Zn<sub>4</sub>Pd<sub>5</sub>Ca<sub>2</sub> (Fmmm)
functional: DFT (r2SCAN)
remark: metallic, and in good metals electrons carry most of the heat
Pugh ratio (K/G): 2.77
speed of longitudinal sound waves: 4.30 km s⁻¹
sound velocity v<sub>T</sub> (shear mode): 2.12 km s⁻¹
average speed of sound: 2.38 km s⁻¹
Debye temperature T<sub>D</sub>: 268 K
κ<sub>L</sub>,min: 0.68 W m-1 K-1

Al<sub>2</sub>Au<sub>10</sub>Sr (Fmmm)
functional: DFT (r2SCAN)
DOS at the Fermi level (SOC included): 0.27 per eV per atom